1. film of cubic TiN(100) on tetragonal AgInSe2(110): r2SCAN+rVV10 with HSE06 band edges (remark: this method failed a lab check: a barrier's change between two metals on one substrate) electron barrier 0.0618 eV, hole barrier 0.821 eV